First-principles data

Task: estimate the DFT-r2SCAN result for Ca6Au5In in Cmmm.
Answer: unscreened plasma frequency 4.81 eV, square root of the mean-square Fermi velocity 5.82 ×10⁵ m/s, bulk resistivity × electron mean free path 13.8 ×10⁻¹⁶ Ω m², minimum plasma frequency 4.25 eV, highest plasma frequency ω_p in any direction 5.53 eV and resistivity scaling figure of merit ρλ for the best axis 11.3 ×10⁻¹⁶ Ω m²